Au2InBi (R-3m) by r²SCAN => interband ε2 (0.5 eV) 62, interband ε2 (0.75 eV) 61, interband ε2 (1 eV) 45, interband ε2 (1.25 eV) 30, interband ε2 (1.5 eV) 23, interband ε2 (2 eV) 15